{"compound": "PuAcN2I", "space_group": "P21/m", "method": "r²SCAN+rVV10", "hull distance [meV atom⁻¹]": 1, "E_coh [eV/atom]": 5.35, "density [g/cm³]": 8.27, "heat of formation with spin-orbit effects included [eV/atom]": -1.648}
{"compound": "VTiO4", "space_group": "C2", "method": "r²SCAN+U", "hull distance [meV atom⁻¹]": 27, "density [g/cm³]": 4.00}
{"compound": "Au2La", "space_group": "P6/mmm", "method": "r2SCAN", "Tc with μ* = 0.10 [K]": 1.7, "Tc with μ* = 0.16 [K]": 0.78}
{"compound": "ZnNdSbO", "space_group": "P4/nmm", "method": "r2SCAN", "√⟨u_c²⟩ of Nd at 298 K [Å]": 0.090, "rms thermal displacement of Nd atoms normal to the c axis at 298 K [Å]": 0.080, "√⟨u_c²⟩ of Zn at 298 K [Å]": 0.137, "rms thermal displacement of Zn atoms normal to the c axis at 298 K [Å]": 0.121, "√⟨u_c²⟩ of Sb at 298 K [Å]": 0.104, "rms thermal displacement of Sb atoms normal to the c axis at 298 K [Å]": 0.109}